First-principles data

We ran ensemble Monte Carlo (on r2SCAN's valleys corrected by HSE06) on CuMg2InS4 (#31) (bands: hse06, direction: fastest, kelvin: 600, field: 100, length: 50) and found that its average electron velocity over the first 50 nm at 100 kV/cm and 600 K is 1.17 10⁷ cm/s and its Monte Carlo electron mobility along the field at 600 K is 160 cm²/Vs.